- PuRb$_{4}$Sc$_{3}$Te$_{8}$ (space group #166): r²SCAN+rVV10 magnitude of the spin contribution to the plutonium magnetic moment in the presence of SOC 4.75 μ_B
- Cl$_{6}$K$_{2}$NaNp (space group #14): r²SCAN+U magnitude of the spin contribution to the neptunium magnetic moment in the presence of SOC 3.57 μ_B, total spin magnetization with SOC 3.88 μB per formula unit
- HfFe4Sn (space group F-43m): r²SCAN magnitude of the spin contribution to the hafnium magnetic moment in the presence of SOC 0.55 μ_B, magnitude of the spin contribution to the iron magnetic moment in the presence of SOC 2.71 μ_B, total spin magnetization with SOC 9.52 μB per formula unit
- Y2MnPt3Al4 (space group P-4m2): r²SCAN magnitude of the spin contribution to the manganese magnetic moment in the presence of SOC 3.66 μ_B
- Fe$_{2}$Pt$_{2}$V (space group #12): r²SCAN magnitude of the spin contribution to the vanadium magnetic moment in the presence of SOC 1.75 μ_B, magnitude of the spin contribution to the iron magnetic moment in the presence of SOC 3.14 μ_B, magnitude of the spin contribution to the platinum magnetic moment in the presence of SOC 0.22 μ_B, total spin magnetization with SOC 4.53 μB per formula unit
- BaNbO$_{6}$SrW (space group #216): r²SCAN+U magnitude of the spin contribution to the tungsten magnetic moment in the presence of SOC 1.27 μ_B
- CrIO$_{6}$Pb (space group #149): r²SCAN magnitude of the spin contribution to the chromium magnetic moment in the presence of SOC 2.36 μ_B
- Rh$_{2}$ScSn (space group #225): r²SCAN magnitude of the spin contribution to the rhodium magnetic moment in the presence of SOC 0.36 μ_B, total spin magnetization with SOC 0.74 μB per formula unit
- BaCrTe$_{3}$ (space group #57): r²SCAN+rVV10 magnitude of the spin contribution to the chromium magnetic moment in the presence of SOC 3.41 μ_B, total spin magnetization with SOC 3.26 μB per formula unit
- BaNpTaO6 (space group P-31c): r²SCAN magnitude of the spin contribution to the neptunium magnetic moment in the presence of SOC 1.67 μ_B, total spin magnetization with SOC 1.85 μB per formula unit
- AgCl$_{8}$PbSr$_{2}$ (space group #2): r²SCAN+rVV10 magnitude of the spin contribution to the silver magnetic moment in the presence of SOC 0.38 μ_B
- Cr$_{2}$GaTe$_{6}$Tl$_{3}$ (space group #12): r²SCAN+rVV10 magnitude of the spin contribution to the chromium magnetic moment in the presence of SOC 3.22 μ_B, total spin magnetization with SOC 6.01 μB per formula unit
- CoO$_{6}$RuYb$_{2}$ (space group #2): r²SCAN+U magnitude of the spin contribution to the ytterbium magnetic moment in the presence of SOC 0.60 μ_B, magnitude of the spin contribution to the cobalt magnetic moment in the presence of SOC 2.51 μ_B, magnitude of the spin contribution to the ruthenium magnetic moment in the presence of SOC 1.33 μ_B, total spin magnetization with SOC 0.79 μB per formula unit
- monoclinic CeTl3F6 (space group P2_1/c): r²SCAN+U magnitude of the spin contribution to the cerium magnetic moment in the presence of SOC 0.92 μ_B, total spin magnetization with SOC 0.99 μB per formula unit
- Au$_{2}$FePd$_{8}$ (space group #12): r²SCAN magnitude of the spin contribution to the iron magnetic moment in the presence of SOC 3.63 μ_B, magnitude of the spin contribution to the palladium magnetic moment in the presence of SOC 0.28 μ_B, total spin magnetization with SOC 5.78 μB per formula unit
- Np$_{3}$Rb$_{3}$Se$_{8}$Th (space group #12): r²SCAN+rVV10 magnitude of the spin contribution to the neptunium magnetic moment in the presence of SOC 3.59 μ_B, total spin magnetization with SOC 11.64 μB per formula unit